{"compound": "Y₂ScZn₂", "space_group": "#127", "method": "r2SCAN", "average partial charge on yttrium by Bader partitioning [e]": 1.46, "average partial charge on scandium by Bader partitioning [e]": 0.90, "average partial charge on zinc by Bader partitioning [e]": -1.91}
{"compound": "Ag₃InAl₂Se₆", "space_group": "#24", "method": "MACE-MPA-0 (machine-learned potential)", "lowest q = 0 optical phonon frequency ν_opt (minus sign if imaginary) [cm⁻¹]": 22.38}
{"compound": "TiW₂B₂", "space_group": "#127", "method": "r2SCAN", "unscreened Drude plasma frequency ħω_p [eV]": 3.59, "smallest principal value of unscreened ħω_p [eV]": 3.39, "solar absorptance αs (opaque) [%]": 42, "fraction of daylight transmitted by a 10-nm-thick film [%]": 17, "hyperbolic bandwidth [eV]": 0.00, "average imaginary part of the interband relative permittivity (800–2500 nm)": 44}
{"compound": "Ga₂Al₄O₈(O₂)", "space_group": "#58", "system": "(010) face", "method": "r2SCAN", "specific surface energy [J m⁻²]": 1.19}
{"compound": "AgBi₂Se₃Cl", "space_group": "#11", "method": "r2SCAN+rVV10", "zz component of the Ag electric-field-gradient tensor in its principal axis system [×10²¹ V/m²]": -1.91, "asymmetry parameter of the electric field gradient at Ag": 0.76, "zz component of the Cl electric-field-gradient tensor in its principal axis system [×10²¹ V/m²]": -5.38, "asymmetry parameter of the electric field gradient at Cl": 0.47, "magnitude of e²qQ/h at the Cl site [MHz]": 10.6, "highest nuclear quadrupole resonance frequency of chlorine [MHz]": 5.50}
{"compound": "Li2MnF6", "space_group": "P-3m1", "method": "r2SCAN+U shifted to the HSE06 gap", "real part of the refractive index at 589 nm with the electric field perpendicular to c": 1.64, "index of refraction along c at a wavelength of 589 nm": 1.62}
{"compound": "AlN", "system": "Nᵢ–Si(Al) complex", "method": "HSE06", "remark": "the host may rearrange around Si_Al–N_i(-2)", "net magnetic moment of the defect with charge -2 [Bohr magnetons]": 0}
{"compound": "RbO₃", "space_group": "#4", "method": "r2SCAN", "elastic tensor component C46 [GPa]": -1.0}
{"compound": "P2₁3 RuSi(100) on top of P2₁/c Ba₃As₁₄(001)", "method": "r2SCAN+rVV10 with HSE06 band edges", "VBM of the film relative to the substrate [eV]": 0.91, "CBM of the film relative to the substrate [eV]": -0.15}
{"compound": "Ca2La3Pd2", "space_group": "C2/m", "method": "r2SCAN", "bulk elastic modulus [GPa]": 33}
{"compound": "L21 Au₂MnIn", "method": "r2SCAN + SOC", "spin contribution to the magnetization [T]": 0.70}
{"compound": "Mg₄NiZn", "space_group": "#140", "method": "r2SCAN", "interband contribution to ε2 at 0.5 eV": 36, "interband contribution to ε2 at 0.75 eV": 47, "interband contribution to ε2 at 1 eV": 59, "interband contribution to ε2 at 1.25 eV": 36, "interband contribution to ε2 at 1.5 eV": 26, "interband contribution to ε2 at 2 eV": 18}
{"compound": "Rb₄CdV₅O₁₅Cl", "space_group": "#75", "method": "r2SCAN", "zz component of the Rb electric-field-gradient tensor in its principal axis system [×10²¹ V/m²]": -4.02, "asymmetry parameter of the electric field gradient at Rb": 0.32, "magnitude of e²qQ/h at the Rb site [MHz]": 13.0, "highest nuclear quadrupole resonance frequency of rubidium [MHz]": 6.60, "zz component of the Cd electric-field-gradient tensor in its principal axis system [×10²¹ V/m²]": 9.03, "asymmetry parameter of the electric field gradient at Cd": 0.00}
{"compound": "melt-quenched amorphous Si28.1Zr7.7Ca2.7O35.6N25.8", "method": "r2SCAN with HSE06's shift", "remark": "a learned potential made the glass", "calculated optical gap E_opt from Tauc extrapolation [eV]": 3.971, "n (λ = 633 nm)": 1.906}
{"compound": "MgIn2SnAs4", "space_group": "I-42m", "system": "As vacancy", "method": "r2SCAN+rVV10 with HSE06 band edges", "remark": "further charges may be stable", "trap level Et − Ev (+1/-1) [eV]": 0.73, "trap depth Ec − Et (+1/-1) [eV]": 0.19}
{"compound": "KSrBiI6", "space_group": "P312", "method": "PBEsol", "bulk elastic modulus [GPa]": 10}